LaY2Ni4Ga2 [C2/m, monoclinic] / r²SCAN / nickel 3d occupation number per atom 8.9 / barycentre of the filled part of the Ni 3d band referenced to the Fermi energy -1.99 eV / gallium 4s occupation number per atom 1.2 / barycentre of the filled part of the Ga 4s band referenced to the Fermi energy -7.08 eV / gallium 4p occupation number per atom 2.6 / barycentre of the filled part of the Ga 4p band referenced to the Fermi energy -2.73 eV
Ti6Mn5Ir [Immm, orthorhombic] / r²SCAN / titanium 3d occupation number per atom 2.9 / barycentre of the filled part of the Ti 3d band referenced to the Fermi energy -1.90 eV / manganese 3d occupation number per atom 5.9 / barycentre of the filled part of the Mn 3d band referenced to the Fermi energy -1.77 eV / iridium 5d occupation number per atom 8.0 / barycentre of the filled part of the Ir 5d band referenced to the Fermi energy -3.70 eV
Ta5Au [Cmmm, orthorhombic] / r²SCAN / tantalum 5d occupation number per atom 4.0 / barycentre of the filled part of the Ta 5d band referenced to the Fermi energy -1.94 eV / gold 5d occupation number per atom 9.4 / barycentre of the filled part of the Au 5d band referenced to the Fermi energy -5.74 eV
Ni12PtSb3 [P4/mmm] / r²SCAN / nickel 3d occupation number per atom 8.9 / barycentre of the filled part of the Ni 3d band referenced to the Fermi energy -1.97 eV / platinum 5d occupation number per atom 9.1 / barycentre of the filled part of the Pt 5d band referenced to the Fermi energy -3.77 eV / antimony 5s occupation number per atom 1.6 / barycentre of the filled part of the Sb 5s band referenced to the Fermi energy -11.04 eV
La3Sc7Ir4 [C2/m] / r²SCAN / lanthanum 5d occupation number per atom 2.4 / barycentre of the filled part of the La 5d band referenced to the Fermi energy -1.87 eV / lanthanum 4f occupation number per atom 0.2 / barycentre of the filled part of the La 4f band referenced to the Fermi energy -1.64 eV / scandium 3d occupation number per atom 1.8 / barycentre of the filled part of the Sc 3d band referenced to the Fermi energy -1.72 eV
Ca2PdZn7 [P-4m2] / r²SCAN / palladium 4d occupation number per atom 9.6 / barycentre of the filled part of the Pd 4d band referenced to the Fermi energy -3.06 eV / zinc 3d occupation number per atom 10 / barycentre of the filled part of the Zn 3d band referenced to the Fermi energy -7.46 eV
BaIr2GaP [I4mm, tetragonal] / r²SCAN / gallium 4p occupation number per atom 2.4 / barycentre of the filled part of the Ga 4p band referenced to the Fermi energy -3.09 eV / phosphorus 3p occupation number per atom 3.7 / barycentre of the filled part of the P 3p band referenced to the Fermi energy -4.93 eV
C10H9NO6 [P-1, triclinic] / r²SCAN+rVV10 / nitrogen 2p occupation number per atom 2.0 / barycentre of the filled part of the N 2p band referenced to the valence band edge Ev -7.08 eV
AgAsS2 [P21/c, monoclinic] / r²SCAN+rVV10 / silver 4d occupation number per atom 9.8 / barycentre of the filled part of the Ag 4d band referenced to the valence band edge Ev -3.69 eV / arsenic 4s occupation number per atom 1.8 / barycentre of the filled part of the As 4s band referenced to the valence band edge Ev -10.89 eV / arsenic 4p occupation number per atom 2.8 / sulfur 3p occupation number per atom 4.5
Zr2BiS [R3m, rhombohedral] / r²SCAN / zirconium 4d occupation number per atom 3.2 / barycentre of the filled part of the Zr 4d band referenced to the Fermi energy -3.03 eV / bismuth 6s occupation number per atom 1.6 / barycentre of the filled part of the Bi 6s band referenced to the Fermi energy -11.57 eV / bismuth 6p occupation number per atom 3.6 / barycentre of the filled part of the Bi 6p band referenced to the Fermi energy -3.12 eV
Sc4BiAsSe2 [P2/m] / r²SCAN / scandium 3d occupation number per atom 1.9 / barycentre of the filled part of the Sc 3d band referenced to the Fermi energy -2.96 eV / bismuth 6s occupation number per atom 1.6 / barycentre of the filled part of the Bi 6s band referenced to the Fermi energy -11.56 eV / bismuth 6p occupation number per atom 3.9 / barycentre of the filled part of the Bi 6p band referenced to the Fermi energy -2.90 eV
KAg5Cl8 [P-1] / r²SCAN+rVV10 / potassium 3p occupation number per atom 6.0 / barycentre of the filled part of the K 3p band referenced to the valence band edge Ev -13.03 eV / silver 4d occupation number per atom 9.7 / barycentre of the filled part of the Ag 4d band referenced to the valence band edge Ev -2.62 eV / chlorine 3p occupation number per atom 5.5 / barycentre of the filled part of the Cl 3p band referenced to the valence band edge Ev -2.87 eV
Pd4CuSn [C2/m, monoclinic] / r²SCAN / tin 5p occupation number per atom 2.6 / barycentre of the filled part of the Sn 5p band referenced to the Fermi energy -4.26 eV
Fe5Pt4Au [P4/mmm, tetragonal] / r²SCAN / iron 3d occupation number per atom 6.5 / barycentre of the filled part of the Fe 3d band referenced to the Fermi energy -3.24 eV / platinum 5d occupation number per atom 9.0 / barycentre of the filled part of the Pt 5d band referenced to the Fermi energy -3.82 eV / gold 5d occupation number per atom 9.7 / barycentre of the filled part of the Au 5d band referenced to the Fermi energy -5.24 eV
BaPd2Ge3 [Cmcm, orthorhombic] / r²SCAN / barium 5p occupation number per atom 6.0 / barycentre of the filled part of the Ba 5p band referenced to the Fermi energy -13.28 eV / palladium 4d occupation number per atom 9.3 / barycentre of the filled part of the Pd 4d band referenced to the Fermi energy -3.32 eV / germanium 4s occupation number per atom 1.5 / barycentre of the filled part of the Ge 4s band referenced to the Fermi energy -8.37 eV
KTaS5 [P21/c, monoclinic] / r²SCAN / potassium 3p occupation number per atom 6.0 / barycentre of the filled part of the K 3p band referenced to the valence band edge Ev -13.34 eV / tantalum 5d occupation number per atom 3.7 / sulfur 3p occupation number per atom 4.4 / barycentre of the filled part of the S 3p band referenced to the valence band edge Ev -2.99 eV